Computed values

With r2SCAN+rVV10, we obtain for tetragonal VCsOF4 [P4] a pressure dependence of the mean index of refraction d⟨n⟩/dP of 30.42 10⁻³ per GPa, a highest photoelastic stress coefficient of 19.8 per TPa, a maximum acousto-optic figure of merit M2 for longitudinal waves of 39.66 10⁻¹⁵ s³/kg and a maximum Brillouin figure of merit n⁷p²/(ρv) of 199.7 10⁻⁹ m² s/kg. Calculations on CsReO4 [Pnma] with r2SCAN+rVV10 yield a pressure dependence of the mean index of refraction d⟨n⟩/dP of 36.56 10⁻³ per GPa, a highest photoelastic stress coefficient of 8.7 per TPa, a maximum acousto-optic figure of merit M2 for longitudinal waves of 39.27 10⁻¹⁵ s³/kg and a maximum Brillouin figure of merit n⁷p²/(ρv) of 249.7 10⁻⁹ m² s/kg.